Q: What does vdW-DF3-opt1 give for Sc₂YGaN₄ in R3m, no. 160?
A: The formation energy is -1.60 eV per atom.

Q: What does r2SCAN+SOC give for HfTi₃N₂ in Imma, no. 74?
A: The density of states within about 0.4 eV of the Fermi level is 0.456 states/eV per atom and the energy of mixing from Ti2N and Hf2N in the P42/mnm structure is 25.68 meV/atom.